Computed values

Sc6InAl5 (Immm) by r2SCAN -> interband imaginary permittivity ε″ at 0.5 eV 12, interband imaginary permittivity ε″ at 0.75 eV 15, interband imaginary permittivity ε″ at 1 eV 19, interband imaginary permittivity ε″ at 1.25 eV 26, interband imaginary permittivity ε″ at 1.5 eV 40, interband imaginary permittivity ε″ at 2 eV 28
Y3Au2Zn2Si4 (Immm) by r2SCAN -> interband imaginary permittivity ε″ at 3 eV 15, interband imaginary permittivity ε″ at 5 eV 9.1
SrY2Au2 (P4/mbm) by r2SCAN -> interband imaginary permittivity ε″ at 3 eV 4.8, interband imaginary permittivity ε″ at 5 eV 7.3
TaV (Cmcm) by r2SCAN -> interband imaginary permittivity ε″ at 3 eV 19, interband imaginary permittivity ε″ at 5 eV 12
Y3V2N6 (I4/mmm) by r2SCAN -> interband imaginary permittivity ε″ at 0.5 eV 2.7, interband imaginary permittivity ε″ at 0.75 eV 4.5, interband imaginary permittivity ε″ at 1 eV 4.1, interband imaginary permittivity ε″ at 1.25 eV 3.1, interband imaginary permittivity ε″ at 1.5 eV 2.5, interband imaginary permittivity ε″ at 2 eV 8.1
YMgRh (Pnma) by r2SCAN -> interband imaginary permittivity ε″ at 3 eV 13, interband imaginary permittivity ε″ at 5 eV 4.7
YRh6Ge3Si (P-6m2) by r2SCAN -> interband imaginary permittivity ε″ at 3 eV 15, interband imaginary permittivity ε″ at 5 eV 9.3
Mg3Rh4Ga (P4/mmm) by r2SCAN -> interband imaginary permittivity ε″ at 0.5 eV 34, interband imaginary permittivity ε″ at 0.75 eV 25, interband imaginary permittivity ε″ at 1 eV 19, interband imaginary permittivity ε″ at 1.25 eV 11, interband imaginary permittivity ε″ at 1.5 eV 10, interband imaginary permittivity ε″ at 2 eV 14